First-principles data

According to hybrid DFT (HSE06), free carriers (electrons) in M-fergusonite ErNbO₄ has a thermoelectric power at 600 K and a carrier density of 1e+18 cm⁻³ of -763 μV K⁻¹, a thermoelectric power at 600 K and a carrier density of 1e+19 cm⁻³ of -565 μV K⁻¹, a thermoelectric power at 600 K and a carrier density of 1e+20 cm⁻³ of -368 μV K⁻¹ and a thermoelectric power at 600 K and a carrier density of 1e+21 cm⁻³ of -182 μV K⁻¹. According to r²SCAN with HSE06 band edges, Br on the Se site (BrSe) in pyrite-type FeSe₂ has a number of singly occupied orbitals in the +1 charge state of 0.00 and a number of singly occupied orbitals in the 0 charge state of 1. According to DFT (r2SCAN), CaLa₅Sn₃ [P6₃/mcm] has a net spin magnetisation including spin-orbit coupling of 3.68 μB per formula unit. At the r²SCAN+rVV10 level, BePH [C2/m] shows a distance to the convex hull of 67 meV atom⁻¹, a cohesive energy of 3.44 eV/atom and a ρ_calc of 1.79 g/cm3.